We ran r²SCAN on AgScGeS3 (No. 63) and found that its stiffness coefficient c44 is 11.6 GPa, its stiffness coefficient c55 is 26.4 GPa and its stiffness coefficient c66 is 23.7 GPa.
We ran MACE-MPA-0 (machine-learned potential) on KCd2Mg2As3 (R-3m) and found that its elastic tensor component C44 is 15.19 GPa, its ν_VRH is 0.300, its speed of sound (longitudinal, polycrystalline) is 3.552 km/s, its isotropic aggregate V_S is 1.899 km/s and its Debye temperature (elastic) is 211.4 K.
We ran r²SCAN on Ba2BiF8 (No. 44) and found that its mean on-site interatomic force constant (IFC) for Ba is 91 N/m, its mean on-site interatomic force constant (IFC) for Bi is 344 N/m and its mean on-site interatomic force constant (IFC) for F is 75 N/m.
We ran r²SCAN on the (110) ScMn4Al8 surface (No. 139) (terminated by 2 Al over 2 Al and ScMn2) and found that its work function φ is 4.4 eV.